KGaOSe [Pmm2, #25]
functional: PBEsol
cell volume: 87.99 Å³
number of atoms in the cell: 4

ZrTi$_3$Si$_3$Ge [Pm, #6]
functional: PBE
cell volume: 128.9 Å³
number of formula units Z: 1

LiNi$_2$Si (lithium nickel silicide) [Fm$\bar{3}$m, #225]
functional: PBEsol
cell volume: 164.4 Å³
number of atoms in the cell: 16

BaAuAl$_2$Ge (barium gold aluminum germanide) [I4mm, #107]
functional: PET-MAD-S 1.6 (machine-learned potential)
cell volume (10 atoms): 223.9 Å³

intermetallic TiIn$_3$ [I4/mmm, #139]
functional: HSE06
cell volume: 167.6 Å³
number of atoms in the cell: 8

intermetallic Ru$_3$Ir [Pm$\bar{3}$m, #221]
functional: PET-OMAD-S (machine-learned potential)
cell volume (4 atoms): 54.08 Å³

LiCaAlF6 [P-31c]
functional: r2SCAN
cell volume: 207.9 Å³
number of atoms in the cell: 18

ordered In$_{0.5}$Ga$_{0.5}$P [P3m1, #156]
functional: PBEsol
cell volume: 90.73 Å³
number of atoms in the cell: 4
volume per atom: 22.68 Å³